| Compound | Symmetry | Theory | Unit cell volume (Z = 1) [Å³] |
|---|---|---|---|
| 1T-Nb2CS2 | P-3m1 | r²SCAN+rVV10 | 80.35 |